{"formula": "Nb2CSb", "sg": "R-3m", "case": "(11-20) surface, 8.2 Å film", "xc": "r2SCAN", "density of states within about 0.2 eV of the Fermi level [states/eV per atom]": 0.703}
{"formula": "GeSn9", "sg": "R3m", "case": "-1.5% biaxial strain in the (0001) plane", "xc": "LDA", "density of states within about 0.2 eV of the Fermi level [states/eV per atom]": 0.048, "energy relative to the unstrained cell [meV/atom]": 4.955, "mean in-plane stress, positive in tension [GPa]": -1.693}
{"formula": "trigonal Sn2Ir2Mg", "sg": "P-3m1", "xc": "WC", "density of states within about 0.2 eV of the Fermi level [states/eV per atom]": 0.407}
{"formula": "tetragonal GaIr2CaSi(100) slab", "sg": "P4/nmm", "case": "6.2 Å slab", "xc": "SCAN+rVV10", "density of states within about 0.2 eV of the Fermi level [states/eV per atom]": 0.422}
{"formula": "B5N4Sb", "sg": "I-4m2", "xc": "AM05", "density of states within about 0.2 eV of the Fermi level [states/eV per atom]": 0.116}
{"formula": "Ti2IrRhCo2Al2", "sg": "P-4m2", "xc": "PBEsol", "density of states within about 0.2 eV of the Fermi level [states/eV per atom]": 0.514, "spin polarisation near the Fermi level [%]": 41.70, "largest spin moment on one atom [μB]": 0.857}
{"formula": "ZrSi", "sg": "Cmmm", "case": "on the lattice of NbSi", "xc": "LAK", "density of states within about 0.2 eV of the Fermi level [states/eV per atom]": 0.436, "mean Fermi velocity [10⁵ m/s]": 4.960}
{"formula": "monoclinic ZnTi8Sb2(001) slab", "sg": "C2/m", "case": "19.1 Å slab", "xc": "PBEsol", "density of states within about 0.2 eV of the Fermi level [states/eV per atom]": 1.315}
{"formula": "orthorhombic Zn2Pt3Mg3", "sg": "Immm", "xc": "HSE06", "density of states within about 0.2 eV of the Fermi level [states/eV per atom]": 0.222}
{"formula": "tetragonal Ga2CdPtBa", "sg": "I-4m2", "case": "uniaxially strained by -1.5% along [110]", "xc": "LDA", "density of states within about 0.2 eV of the Fermi level [states/eV per atom]": 0.641}
{"formula": "orthorhombic Ga4AuPdSc2", "sg": "Amm2", "xc": "TM", "density of states within about 0.2 eV of the Fermi level [states/eV per atom]": 0.259}
{"formula": "rhombohedral BiMnO", "sg": "R-3m", "xc": "r2SCAN", "density of states within about 0.2 eV of the Fermi level [states/eV per atom]": 0.420, "largest spin moment on one atom [μB]": 4.162}
{"formula": "trigonal AlMo2(10-11) slab", "sg": "P-3m1", "case": "6.6 Å slab", "xc": "r2SCAN", "density of states within about 0.2 eV of the Fermi level [states/eV per atom]": 0.555}
{"formula": "trigonal In2Ti6N", "sg": "P-3m1", "case": "P = 4.5 GPa", "xc": "LDA", "density of states within about 0.2 eV of the Fermi level [states/eV per atom]": 1.219}
{"formula": "tetragonal YLa2Mg", "sg": "P4mm", "case": "(001) plane strained biaxially by +0.8%", "xc": "LDA", "density of states within about 0.2 eV of the Fermi level [states/eV per atom]": 1.209, "mean Fermi velocity [10⁵ m/s]": 2.920, "energy relative to the unstrained cell [meV/atom]": 0.229, "mean in-plane stress, positive in tension [GPa]": 0.247}
{"formula": "monoclinic ordered Zr1.5Ti0.5PTe2", "sg": "Pm", "case": "with the lattice vectors of Zr3TiP2Se4", "xc": "rVV10", "density of states within about 0.2 eV of the Fermi level [states/eV per atom]": 0.454}
{"formula": "UFeGa5", "sg": "P4/mmm", "xc": "PBEsol+SOC", "density of states within about 0.2 eV of the Fermi level [states/eV per atom]": 0.947, "largest spin moment on one atom [μB]": 0.759, "largest orbital moment on one atom, in size [μB]": 0.780}
{"formula": "tetragonal Ti2TaScP2", "sg": "I4mm", "xc": "optB88-vdW", "density of states within about 0.2 eV of the Fermi level [states/eV per atom]": 0.515}
{"formula": "MnIr2Al3", "sg": "P4/mmm", "xc": "r2SCAN", "density of states within about 0.2 eV of the Fermi level [states/eV per atom]": 0.290, "spin polarisation near the Fermi level [%]": -18.91, "largest spin moment on one atom [μB]": 3.025}
{"formula": "tetragonal InMgZr2", "sg": "I4/mmm", "xc": "BEEF-vdW", "density of states within about 0.2 eV of the Fermi level [states/eV per atom]": 0.961, "mean Fermi velocity [10⁵ m/s]": 3.724}
{"formula": "tetragonal GaPt2Sc", "sg": "I-4m2", "xc": "r2SCAN+D3(BJ)-ATM+SOC", "density of states within about 0.2 eV of the Fermi level [states/eV per atom]": 0.317, "mean Fermi velocity [10⁵ m/s]": 6.518}
{"formula": "orthorhombic La5N4As", "sg": "Immm", "xc": "PBEsol", "density of states within about 0.2 eV of the Fermi level [states/eV per atom]": 0.113}
{"formula": "orthorhombic Ni2Cr", "sg": "Cmcm", "case": "with the lattice vectors of WNi2", "xc": "HSE06", "density of states within about 0.2 eV of the Fermi level [states/eV per atom]": 0.536}
{"formula": "orthorhombic PtYbGe(001) slab", "sg": "Pnma", "case": "7.4 Å slab", "xc": "r2SCAN", "remark": "doubtful", "density of states within about 0.2 eV of the Fermi level [states/eV per atom]": 2.309}